Computed values

triclinic C11H11F3N2O4S in No. 2
functional: r²SCAN+rVV10
mean atoms-in-molecules (AIM) charge on C: 0.34 e
mean atoms-in-molecules (AIM) charge on H: 0.17 e
mean atoms-in-molecules (AIM) charge on O: -1.34 e
mean atoms-in-molecules (AIM) charge on N: -0.84 e
mean atoms-in-molecules (AIM) charge on S: 3.49 e
mean atoms-in-molecules (AIM) charge on F: -0.67 e

orthorhombic YbAl3CmO7 in No. 35
functional: r²SCAN
mean atoms-in-molecules (AIM) charge on Yb: 1.72 e
mean atoms-in-molecules (AIM) charge on Al: 2.55 e
mean net Bader charge per curium atom: 2.15 e
mean atoms-in-molecules (AIM) charge on O: -1.65 e

monoclinic RaRuCl6 in No. 15
functional: r²SCAN+rVV10
mean atoms-in-molecules (AIM) charge on Ra: 1.66 e
mean atoms-in-molecules (AIM) charge on Ru: 1.41 e
mean atoms-in-molecules (AIM) charge on Cl: -0.51 e

orthorhombic barium fluoride
functional: r²SCAN
mean atoms-in-molecules (AIM) charge on Ba: 1.71 e
mean atoms-in-molecules (AIM) charge on F: -0.85 e